{"formula": "C20H34N2NiO4P2S4", "sg": "P-1", "xc": "r2SCAN+rVV10", "other spins edge below the valence band top [eV]": 0.66, "other spins edge above the conduction band bottom [eV]": 0.52}
{"formula": "Tc2KO2F9", "sg": "P2/c", "xc": "r2SCAN+rVV10", "other spins edge below the valence band top [eV]": 2.37, "other spins edge above the conduction band bottom [eV]": 0.25}
{"formula": "EuGeSbO6", "sg": "P312", "xc": "r2SCAN", "other spins edge below the valence band top [eV]": 0.34, "other spins edge above the conduction band bottom [eV]": 3.57}
{"formula": "UTl3F7", "sg": "Cm", "xc": "r2SCAN+U", "other spins edge below the valence band top [eV]": 2.03, "other spins edge above the conduction band bottom [eV]": 0.36}
{"formula": "Np2BrF6", "sg": "C2/m", "xc": "r2SCAN+U", "other spins edge below the valence band top [eV]": 1.38, "other spins edge above the conduction band bottom [eV]": 2.62}
{"formula": "RhLiCsF6", "sg": "P312", "xc": "r2SCAN", "other spins edge below the valence band top [eV]": 0.28, "other spins edge above the conduction band bottom [eV]": 2.20}
{"formula": "SrAgPuS3", "sg": "Cmcm", "xc": "r2SCAN", "other spins edge below the valence band top [eV]": 1.12, "other spins edge above the conduction band bottom [eV]": 1.04}
{"formula": "CoMnP2O8", "sg": "P1", "xc": "r2SCAN+U", "other spins edge below the valence band top [eV]": 0.80, "other spins edge above the conduction band bottom [eV]": 0.30}
{"formula": "Pa2MnSe6", "sg": "P2_1/c", "xc": "r2SCAN", "other spins edge below the valence band top [eV]": 0.24, "other spins edge above the conduction band bottom [eV]": 0.05}
{"formula": "FeMnBr4", "sg": "C2/m", "xc": "r2SCAN+U+rVV10", "other spins edge below the valence band top [eV]": 0.31, "other spins edge above the conduction band bottom [eV]": 1.00}
{"formula": "CrKFr2F6", "sg": "Fm-3m", "xc": "r2SCAN+U", "other spins edge below the valence band top [eV]": 2.21, "other spins edge above the conduction band bottom [eV]": 0.86}
{"formula": "CoCuRb2Cl6", "sg": "C2/m", "xc": "r2SCAN+U", "other spins edge below the valence band top [eV]": 0.38, "other spins edge above the conduction band bottom [eV]": 1.67}
{"formula": "VSe2O6", "sg": "P4cc", "xc": "r2SCAN+U", "other spins edge below the valence band top [eV]": 0.07, "other spins edge above the conduction band bottom [eV]": 0.35}
{"formula": "URb2I2Br4", "sg": "C2/m", "xc": "r2SCAN+U", "other spins edge below the valence band top [eV]": 0.55, "other spins edge above the conduction band bottom [eV]": 1.06}
{"formula": "Ni2CrTi3P6O24", "sg": "R3", "xc": "r2SCAN+U", "other spins edge below the valence band top [eV]": 2.00, "other spins edge above the conduction band bottom [eV]": 0.19}
{"formula": "PaSc3Rb3S8", "sg": "R-3m", "xc": "r2SCAN+rVV10", "other spins edge below the valence band top [eV]": 2.14, "other spins edge above the conduction band bottom [eV]": 0.08}
{"formula": "Mn2LiO4", "sg": "C2/m", "xc": "r2SCAN+U", "other spins edge below the valence band top [eV]": 0.09, "other spins edge above the conduction band bottom [eV]": 0.18}